| formula | space group | method | r2SCAN E_ads(CH4, molecular) [eV] |
|---|---|---|---|
| Th3Pt3Sb4(1 1 0) | No. 220 | r2SCAN | -0.31 |